r2SCAN+U predicts that triclinic Ge2O3(SO4) [P1, No. 1] has a unit cell volume (10 atoms) of 125.7 Å³. GGA-PBEsol gives orthorhombic ordered Hf0.5Zr0.5Ag2 [Immm, No. 71] a unit cell volume of 214.5 Å³ and a number of atoms in the cell of 12. r²SCAN predicts that cubic IrS2 [Pa-3, No. 205] has a unit cell volume of 187.1 Å³ and a number of formula units Z of 4. r2SCAN+rVV10 gives Fr3TeSe [P-6] a unit cell volume (Z = 2) of 492.3 Å³. HISS gives TiOs2Pb [Fm-3m] a unit cell volume of 253.1 Å³, a number of atoms in the cell of 16 and a volume per atom of 15.82 Å³. PET-MAD-S 1.6 (machine-learned potential) gives rhombohedral Ga5P3As2 [R3m, No. 160] a unit cell volume (hexagonal axes) of 636.9 Å³, a number of formula units Z of 3 and a volume per atom of 21.23 Å³. GGA-PBEsol gives GeSn2 [P-3m1] a unit cell volume (Z = 4) of 368.2 Å³. GGA-PBEsol gives FeMnB2 [Pmc21] a unit cell volume (8 atoms) of 63.96 Å³ and a volume per atom of 7.995 Å³. MS1 gives Ga2AlBP4 [Amm2] a unit cell volume (Z = 2) of 290.4 Å³. HSE06 predicts that monoclinic ordered NbGe0.75Sn0.25 [Pm, No. 6] has a unit cell volume of 153.6 Å³, a number of atoms in the cell of 8 and a volume per atom of 19.20 Å³. PET-OMAD-S (machine-learned potential) gives half-Heusler MgNiSb a unit cell volume (Z = 4) of 217.3 Å³ and a volume per atom of 18.11 Å³. optB88-vdW predicts that hexagonal LaPt4Pd [P-6m2, No. 187] has a unit cell volume of 114.6 Å³ and a number of atoms in the cell of 6. MACE-MPA-0+D3(BJ) (machine-learned potential) predicts that half-Heusler ScAuSn has a unit cell volume (12 atoms) of 267.7 Å³. MACE-MPA-0 (machine-learned potential) predicts that rhombohedral CaPbPt3O8 [R3m, No. 160] has a unit cell volume (hexagonal axes, Z = 3) of 557.6 Å³. PET-OMAD-S (machine-learned potential) gives TiTaGe [P4/nmm] a unit cell volume (Z = 2) of 100.4 Å³ and a volume per atom of 16.74 Å³. r²SCAN predicts that monoclinic TiNiAl6 [C2/m, No. 12] has a unit cell volume (Z = 2) of 236.4 Å³.